HSE06 hybrid DFT run on CaZn4S5 (I-4m2) finished: calculated smallest direct gap = 3.214 eV
r2SCAN meta-GGA run on MoWN4 (P-6m2) finished: calculated smallest direct gap = 1.078 eV